First-principles data

| crystal | space group | functional | result |
|---|---|---|---|
| Zr<sub>3</sub>Fe<sub>2</sub>Zn<sub>3</sub> | P-62m | r2SCAN | field gradient Vzz (Zn) 4.38 ×10²¹ V/m²; field gradient's asymmetry (Zn) 0.92; quadrupole coupling size (Zn) 12.9 MHz; highest NQR line (Zn) 3.46 MHz |
| KNa<sub>2</sub>CrO<sub>4</sub> | I222 | r²SCAN+U | field gradient Vzz (K) -0.36 ×10²¹ V/m²; field gradient's asymmetry (K) 0.51; quadrupole coupling size (K) 0.528 MHz; highest NQR line (K) 0.275 MHz; field gradient Vzz (Na) 1.99 ×10²¹ V/m²; field gradient's asymmetry (Na) 0.09 |
| K<sub>2</sub>MnTiS<sub>4</sub> | Fddd | r²SCAN+rVV10 | field gradient Vzz (S) 2.06 ×10²¹ V/m²; field gradient's asymmetry (S) 0.14; quadrupole coupling size (S) 3.46 MHz; highest NQR line (S) 1.74 MHz |
| RbFeSe<sub>2</sub> | C2/c | r²SCAN+rVV10 | field gradient Vzz (Rb) 1.72 ×10²¹ V/m²; field gradient's asymmetry (Rb) 0.39; quadrupole coupling size (Rb) 5.56 MHz; highest NQR line (Rb) 2.85 MHz; field gradient Vzz (Fe) -1.45 ×10²¹ V/m²; field gradient's asymmetry (Fe) 0.41 |
| BaCo<sub>2</sub>Ga<sub>3</sub>Al<sub>6</sub> | P6/mmm | r2SCAN | field gradient Vzz (Ba) -1.05 ×10²¹ V/m²; field gradient's asymmetry (Ba) 0.00; quadrupole coupling size (Ba) 5.99 MHz; highest NQR line (Ba) 2.99 MHz; field gradient Vzz (Co) -2.67 ×10²¹ V/m²; field gradient's asymmetry (Co) 0.00 |
| Pb<sub>3</sub>Bi<sub>2</sub>O<sub>8</sub> | C2/m | r2SCAN | field gradient Vzz (Bi) -25.5 ×10²¹ V/m²; field gradient's asymmetry (Bi) 0.74; quadrupole coupling size (Bi) 261 MHz; highest NQR line (Bi) 41.5 MHz |
| C<sub>12</sub>H<sub>32</sub>CuLi<sub>2</sub>O<sub>18</sub> | P1 | r²SCAN+rVV10 | field gradient Vzz (Cu) -8.91 ×10²¹ V/m²; field gradient's asymmetry (Cu) 0.16; quadrupole coupling size (Cu) 47.4 MHz; highest NQR line (Cu) 23.8 MHz |
| RbCuF<sub>4</sub> | P2<sub>1</sub>/c | r2SCAN | field gradient Vzz (Rb) -2.04 ×10²¹ V/m²; field gradient's asymmetry (Rb) 0.60; quadrupole coupling size (Rb) 6.58 MHz; highest NQR line (Rb) 3.48 MHz; field gradient Vzz (Cu) -23.3 ×10²¹ V/m²; field gradient's asymmetry (Cu) 0.02 |
| ZrAgInGa | Pmmm | r2SCAN | field gradient Vzz (In) 13.6 ×10²¹ V/m²; field gradient's asymmetry (In) 0.48; quadrupole coupling size (In) 255 MHz; highest NQR line (In) 41.7 MHz; field gradient Vzz (Ga) 10.6 ×10²¹ V/m²; field gradient's asymmetry (Ga) 0.28 |
| Ag2PbGeS4 | Ama2 | r2SCAN | field gradient Vzz (Ag) 12.6 ×10²¹ V/m²; field gradient's asymmetry (Ag) 0.98; field gradient Vzz (Pb) -12.2 ×10²¹ V/m²; field gradient's asymmetry (Pb) 0.60; field gradient Vzz (Ge) -1.53 ×10²¹ V/m²; field gradient's asymmetry (Ge) 0.86 |
| CaFeTeO6 | P-31c | r²SCAN+U | field gradient Vzz (Te) 7.35 ×10²¹ V/m²; field gradient's asymmetry (Te) 0.29; field gradient Vzz (O) 10.2 ×10²¹ V/m²; field gradient's asymmetry (O) 0.45; quadrupole coupling size (O) 6.29 MHz; highest NQR line (O) 1.82 MHz |
| CaMg<sub>2</sub>Zn<sub>9</sub> | R-3m | r2SCAN | field gradient Vzz (Ca) 1.12 ×10²¹ V/m²; field gradient's asymmetry (Ca) 0.00; quadrupole coupling size (Ca) 1.11 MHz; highest NQR line (Ca) 0.237 MHz; field gradient Vzz (Mg) 0.10 ×10²¹ V/m²; field gradient's asymmetry (Mg) 0.00 |